Calculated properties

formula & symmetry & case & theory & formation energy from the elements [eV atom⁻¹] \\
\hline
Ta₂PbO₆ & C2/m & - & vdW-DF2 & -2.9 \\
Al₀.₈₆₇Mn₀.₁₃₃Sb & F4̄3m & random substitutional alloy & r2SCAN+rVV10 & -0.2 \\
Al₂Pd₅Y & I4/mmm & - & DFT (r2SCAN) & -0.9 \\
RuTi₂Zr₂ & R3̄m & - & SCAN+rVV10 & -0.4 \\